First-principles data

Li2IrGa (F-43m) by DFT-r2SCAN → Ir 5d electron count per atom (filled states) 8.4, EF-referenced center of mass of the occupied Ir 5d partial DOS -2.26 eV, Ga 4s electron count per atom (filled states) 1.3, EF-referenced center of mass of the occupied Ga 4s partial DOS -6.94 eV, Ga 4p electron count per atom (filled states) 2.5, EF-referenced center of mass of the occupied Ga 4p partial DOS -3.13 eV
hexagonal LuFe4B (P6/mmm, no. 191) by DFT-r2SCAN → Lu 5d electron count per atom (filled states) 2.3, EF-referenced center of mass of the occupied Lu 5d partial DOS -2.67 eV, Lu 4f electron count per atom (filled states) 14, EF-referenced center of mass of the occupied Lu 4f partial DOS -4.43 eV, Fe 3d electron count per atom (filled states) 6.7, EF-referenced center of mass of the occupied Fe 3d partial DOS -2.57 eV
orthorhombic Sr(ClO2)2 (Ccce, no. 68) by r2SCAN+rVV10 → Cl 3p electron count per atom (filled states) 3.5, centre of gravity of the occupied Cl 3p states with respect to the top of the valence band -5.76 eV, O 2p electron count per atom (filled states) 4.7, centre of gravity of the occupied O 2p states with respect to the top of the valence band -3.80 eV
rhombohedral CaLa2Y4 (R-3m, no. 166) by DFT-r2SCAN → La 5d electron count per atom (filled states) 2.5, EF-referenced center of mass of the occupied La 5d partial DOS -1.02 eV, La 4f electron count per atom (filled states) 0.1, EF-referenced center of mass of the occupied La 4f partial DOS -0.67 eV, Y 4d electron count per atom (filled states) 2.0, EF-referenced center of mass of the occupied Y 4d partial DOS -0.90 eV
tetragonal Sc4Ni5Al (P4/mmm, no. 123) by DFT-r2SCAN → Sc 3d electron count per atom (filled states) 2.0, EF-referenced center of mass of the occupied Sc 3d partial DOS -2.26 eV, Ni 3d electron count per atom (filled states) 8.9, EF-referenced center of mass of the occupied Ni 3d partial DOS -2.14 eV, Al 3p electron count per atom (filled states) 2.5, EF-referenced center of mass of the occupied Al 3p partial DOS -3.87 eV
monoclinic Zr3Rh4Sn (Pm, no. 6) by DFT-r2SCAN → Sn 5p electron count per atom (filled states) 2.8, EF-referenced center of mass of the occupied Sn 5p partial DOS -3.62 eV
tetragonal SrMg2PtAu (I4mm, no. 107) by DFT-r2SCAN → Pt 5d electron count per atom (filled states) 9.5, EF-referenced center of mass of the occupied Pt 5d partial DOS -3.01 eV, Au 5d electron count per atom (filled states) 9.8, EF-referenced center of mass of the occupied Au 5d partial DOS -5.03 eV
rhombohedral CeZrV2O6 (R3, no. 146) by r2SCAN+U → V 3d electron count per atom (filled states) 3.3, centre of gravity of the occupied V 3d states with respect to the top of the valence band -2.21 eV, O 2p electron count per atom (filled states) 4.9, centre of gravity of the occupied O 2p states with respect to the top of the valence band -4.99 eV
monoclinic C13H17NO3 (Cc, no. 9) by r2SCAN+rVV10 → N 2p electron count per atom (filled states) 3.8, centre of gravity of the occupied N 2p states with respect to the top of the valence band -5.16 eV
Y5Pd6In11 (Cmmm) by DFT-r2SCAN → Y 4d electron count per atom (filled states) 1.9, EF-referenced center of mass of the occupied Y 4d partial DOS -2.40 eV, Pd 4d electron count per atom (filled states) 9.3, EF-referenced center of mass of the occupied Pd 4d partial DOS -3.46 eV, In 5s electron count per atom (filled states) 1.1, EF-referenced center of mass of the occupied In 5s partial DOS -6.08 eV
Fe6NiIr (Cmmm) by DFT-r2SCAN → Fe 3d electron count per atom (filled states) 6.7, EF-referenced center of mass of the occupied Fe 3d partial DOS -2.90 eV, Ni 3d electron count per atom (filled states) 8.7, EF-referenced center of mass of the occupied Ni 3d partial DOS -3.18 eV, Ir 5d electron count per atom (filled states) 8.1, EF-referenced center of mass of the occupied Ir 5d partial DOS -3.62 eV
C16H18ClNO3 (P21) by r2SCAN+rVV10 → C 2p electron count per atom (filled states) 2.8, centre of gravity of the occupied C 2p states with respect to the top of the valence band -4.37 eV, H 1s electron count per atom (filled states) 0.6, centre of gravity of the occupied H 1s states with respect to the top of the valence band -5.46 eV, O 2p electron count per atom (filled states) 4.8, centre of gravity of the occupied O 2p states with respect to the top of the valence band -2.92 eV
hexagonal NbMnSn4 (P6222, no. 180) by DFT-r2SCAN → Nb 4d electron count per atom (filled states) 4.6, EF-referenced center of mass of the occupied Nb 4d partial DOS -2.15 eV, Mn 3d electron count per atom (filled states) 5.6, EF-referenced center of mass of the occupied Mn 3d partial DOS -2.91 eV, Sn 5s electron count per atom (filled states) 1.5, EF-referenced center of mass of the occupied Sn 5s partial DOS -7.21 eV
RbBaPdF6 (Imma) by DFT-r2SCAN → Rb 4p electron count per atom (filled states) 6.0, centre of gravity of the occupied Rb 4p states with respect to the top of the valence band -8.79 eV, Ba 5p electron count per atom (filled states) 5.9, centre of gravity of the occupied Ba 5p states with respect to the top of the valence band -10.31 eV, Pd 4d electron count per atom (filled states) 7.9, centre of gravity of the occupied Pd 4d states with respect to the top of the valence band -2.90 eV
monoclinic Pd6CuSb (C2/m, no. 12) by DFT-r2SCAN → Sb 5p electron count per atom (filled states) 3.1, EF-referenced center of mass of the occupied Sb 5p partial DOS -4.75 eV
orthorhombic Nb2Mn3Pd (Ama2, no. 40) by DFT-r2SCAN → Nb 4d electron count per atom (filled states) 4.4, EF-referenced center of mass of the occupied Nb 4d partial DOS -1.82 eV, Mn 3d electron count per atom (filled states) 5.6, EF-referenced center of mass of the occupied Mn 3d partial DOS -2.93 eV, Pd 4d electron count per atom (filled states) 9.2, EF-referenced center of mass of the occupied Pd 4d partial DOS -4.12 eV
SiS2 (P21/c) by r2SCAN+rVV10 → Si 3p electron count per atom (filled states) 2.2, S 3p electron count per atom (filled states) 4.5, centre of gravity of the occupied S 3p states with respect to the top of the valence band -2.30 eV
LiBF4 (P3121) by DFT-r2SCAN → B 2p electron count per atom (filled states) 0.8, centre of gravity of the occupied B 2p states with respect to the top of the valence band -4.07 eV, F 2p electron count per atom (filled states) 5.6, centre of gravity of the occupied F 2p states with respect to the top of the valence band -1.76 eV
monoclinic La2Y3Pd2 (C2/m, no. 12) by DFT-r2SCAN → La 5d electron count per atom (filled states) 2.3, EF-referenced center of mass of the occupied La 5d partial DOS -1.19 eV, La 4f electron count per atom (filled states) 0.1, EF-referenced center of mass of the occupied La 4f partial DOS -1.07 eV, Y 4d electron count per atom (filled states) 1.9, EF-referenced center of mass of the occupied Y 4d partial DOS -1.54 eV
monoclinic BiCrS2 (P21/m, no. 11) by r2SCAN+rVV10 → S 3p electron count per atom (filled states) 4.7, EF-referenced center of mass of the occupied S 3p partial DOS -3.70 eV
orthorhombic La3PtGa3 (Imm2, no. 44) by DFT-r2SCAN → La 5d electron count per atom (filled states) 2.0, EF-referenced center of mass of the occupied La 5d partial DOS -1.76 eV, La 4f electron count per atom (filled states) 0.1, EF-referenced center of mass of the occupied La 4f partial DOS -1.39 eV, Pt 5d electron count per atom (filled states) 8.9, EF-referenced center of mass of the occupied Pt 5d partial DOS -3.53 eV
monoclinic Cs(UO2)2(C2O4)2(OH)·H2O (P21/m, no. 11) by r2SCAN+U → H 1s electron count per atom (filled states) 0.3, centre of gravity of the occupied H 1s states with respect to the top of the valence band -5.72 eV, C 2p electron count per atom (filled states) 1.8, centre of gravity of the occupied C 2p states with respect to the top of the valence band -6.25 eV, O 2p electron count per atom (filled states) 4.6, centre of gravity of the occupied O 2p states with respect to the top of the valence band -2.84 eV
tetragonal YPd4In6 (I-42m, no. 121) by DFT-r2SCAN → In 5p electron count per atom (filled states) 2.0, EF-referenced center of mass of the occupied In 5p partial DOS -2.78 eV
hexagonal Ti5GaSn3 (P63/mcm, no. 193) by DFT-r2SCAN → Sn 5s electron count per atom (filled states) 1.4, EF-referenced center of mass of the occupied Sn 5s partial DOS -7.87 eV, Sn 5p electron count per atom (filled states) 3.1, EF-referenced center of mass of the occupied Sn 5p partial DOS -2.87 eV
Ba3Ni4In4 (I-43m) by DFT-r2SCAN → Ba 5p electron count per atom (filled states) 5.9, EF-referenced center of mass of the occupied Ba 5p partial DOS -13.83 eV, Ni 3d electron count per atom (filled states) 8.9, EF-referenced center of mass of the occupied Ni 3d partial DOS -1.61 eV, In 5s electron count per atom (filled states) 1.5, EF-referenced center of mass of the occupied In 5s partial DOS -5.49 eV
YbPd2Si (Pnma) by DFT-r2SCAN → Si 3p electron count per atom (filled states) 2.9, EF-referenced center of mass of the occupied Si 3p partial DOS -3.49 eV
YNiP (P63/mmc) by DFT-r2SCAN → Y 4d electron count per atom (filled states) 2.1, EF-referenced center of mass of the occupied Y 4d partial DOS -2.92 eV, Ni 3d electron count per atom (filled states) 8.9, EF-referenced center of mass of the occupied Ni 3d partial DOS -2.07 eV, P 3p electron count per atom (filled states) 4.0, EF-referenced center of mass of the occupied P 3p partial DOS -3.96 eV
orthorhombic CsCdScO3 (Cmcm, no. 63) by DFT-r2SCAN → O 2p electron count per atom (filled states) 5.2, centre of gravity of the occupied O 2p states with respect to the top of the valence band -1.50 eV
rhombohedral NaLi2SbBr6 (R3, no. 146) by r2SCAN+rVV10 → Sb 5s electron count per atom (filled states) 2.0, centre of gravity of the occupied Sb 5s states with respect to the top of the valence band -7.44 eV, Sb 5p electron count per atom (filled states) 2.1, Br 4p electron count per atom (filled states) 5.5, centre of gravity of the occupied Br 4p states with respect to the top of the valence band -1.87 eV
Ca3Te2Se (Immm) by r2SCAN+rVV10 → Te 5s electron count per atom (filled states) 1.8, centre of gravity of the occupied Te 5s states with respect to the top of the valence band -10.13 eV, Te 5p electron count per atom (filled states) 5.4, centre of gravity of the occupied Te 5p states with respect to the top of the valence band -1.67 eV, Se 4p electron count per atom (filled states) 5.4, centre of gravity of the occupied Se 4p states with respect to the top of the valence band -2.03 eV
orthorhombic YNiIr2B2 (Cmmm, no. 65) by DFT-r2SCAN → B 2p electron count per atom (filled states) 2.6, EF-referenced center of mass of the occupied B 2p partial DOS -4.80 eV
rhombohedral ZrPt4Al3 (R-3m, no. 166) by DFT-r2SCAN → Zr 4d electron count per atom (filled states) 2.9, EF-referenced center of mass of the occupied Zr 4d partial DOS -2.81 eV, Pt 5d electron count per atom (filled states) 9.0, EF-referenced center of mass of the occupied Pt 5d partial DOS -4.41 eV, Al 3p electron count per atom (filled states) 2.2, EF-referenced center of mass of the occupied Al 3p partial DOS -4.83 eV